Computed values

When a neutral Ga vacancy in WGa4 (space group Im-3m) (40-atom cell, W-rich) is calculated with DFT-r2SCAN, the E_form is 3.60 eV.
When neutral Ge_{Mn} (site 2 of 3) in Mn₅Co₆Ge (space group Immm) (24-atom simulation cell, with respect to the elemental phases) is calculated with DFT-HSE06 (remark: doubtful: it includes the strain energy of another functional's geometry), the E_form is -0.85 eV.
When neutral Mg_{Al} in Mg₃Ag₄Al (space group R3̄m) (32-atom simulation cell, with respect to the elemental phases) is calculated with DFT-r2SCAN, the E_form is -0.16 eV.
When neutral V_{Pt} in B19 TiPt (Pt-rich) is calculated with DFT-r2SCAN (remark: Another defect let the crystal relax to a form that is 4 meV per atom lower, so the crystal may be unstable, though in a metal so small a gain may come from the sampling of k-points), the E_form is 3.19 eV.
When neutral Hᵢ in AuCoO₂ (space group P6₃/mmc) (32-atom simulation cell, with respect to the elemental phases) is calculated with DFT (LDA) (remark: doubtful: it includes the strain energy of another functional's geometry), the E_form is 0.37 eV.
When neutral Snᵢ in SrMgAlSn₂ (space group I4̄m2) (45-atom simulation cell, with respect to the elemental phases) is calculated with DFT-r2SCAN, the E_form is 1.88 eV.
We ran DFT-r2SCAN on neutral V_{As} in TiNiAs (space group Pnma) (As-rich) and found that its E_form is 3.09 eV.
We ran DFT-HSE06 on neutral Pᵢ in Y₂Pd₆P₃ (space group P31m) (33-atom simulation cell, with respect to the elemental phases) (remark: doubtful: it includes the strain energy of another functional's geometry) and found that its E_form is -0.58 eV.
When neutral V_{Cu} (next to 9 Cu and 3 Rh) in RhCu₅ (space group R32) (24-site supercell, μ_Cu at the Cu-rich limit) is calculated with DFT-PBEsol, the E_form is 1.50 eV.
We ran r2SCAN+rVV10 on neutral V_{Na} (site 2 of 2) in Na₄AgI₅ (space group R3̄m) (30-atom simulation cell, with respect to the elemental phases) (remark: doubtful: it includes the strain energy of another functional's geometry) and found that its E_form is 3.61 eV.
When neutral V_{Ca} (20-fold site) in Ca₃Ag₂Zn₇ (space group C2/m) (36-atom simulation cell, with respect to the elemental phases) is calculated with DFT-HSE06 (remark: doubtful: it includes the strain energy of another functional's geometry), the E_form is 2.33 eV.
When neutral V_{Nb} in NbNi₂Al₃ (space group P4/mmm) (24-atom simulation cell, with respect to the elemental phases) is calculated with DFT-HSE06 (remark: doubtful: it includes the strain energy of another functional's geometry), the E_form is 2.14 eV.